DFT results

## zinc-blende cadmium monosulfide (F-43m, no. 216)
GGA-PBEsol results
cell volume: 198.4 Å³
number of atoms in the cell: 8

## TaNb2N3 (C2/m, no. 12)
revPBE results
cell volume: 264.6 Å³
number of formula units Z: 4

## Na2TiSnF8 (Cmmm, no. 65)
r²SCAN results
cell volume (Z = 2): 355.4 Å³

## YScN2 (Pmmn, no. 59)
PET-MAD-S 1.6 (machine-learned potential) results
cell volume: 104.3 Å³
number of atoms in the cell: 8

## Ba2ZrSnO6 (Fm-3m, no. 225)
rVV10 results
cell volume: 597.2 Å³
number of formula units Z: 4
volume per atom: 14.93 Å³

## Hf8Pd11 (P4mm, no. 99)
r²SCAN results
cell volume (Z = 1): 343.3 Å³

## Ni3Pd3In2Sn4 (Imm2, no. 44)
r2SCAN+rVV10 results
cell volume (24 atoms): 445.2 Å³
volume per atom: 18.55 Å³

## Cd3Zn3Se5Te (P3m1)
Stillinger-Weber (force field) results
cell volume: 312.3 Å³
number of atoms in the cell: 12

## ZrFeP (Pnma, no. 62)
HSE results
cell volume: 162.9 Å³
number of formula units Z: 4
volume per atom: 13.58 Å³

## SrTaF7 (P2_1/m, no. 11)
GGA-PBEsol results
cell volume (18 atoms): 236.0 Å³

## Zn4SnS5 (I4/mmm, no. 139)
HSE results
cell volume (Z = 2): 361.0 Å³

## NaMgF3 (Pm-3m)
r²SCAN results
cell volume: 58.75 Å³
number of formula units Z: 1

## åkermanite (dicalcium magnesium disilicate)
r²SCAN results
cell volume: 304.8 Å³
number of atoms in the cell: 24

## K2FeF5 (P4/mmm, no. 123)
PET-OMat-S (machine-learned potential) results
cell volume (8 atoms): 147.2 Å³
volume per atom: 18.40 Å³

## AlGa2As2Sb (P3m1)
DFT-LDA results
cell volume: 146.8 Å³
number of atoms in the cell: 6
volume per atom: 24.46 Å³

## Mn4Hg2SeTe5 (Cm, no. 8)
MACE-MPA-0 (machine-learned potential) results
cell volume: 796.1 Å³
number of formula units Z: 2
volume per atom: 33.17 Å³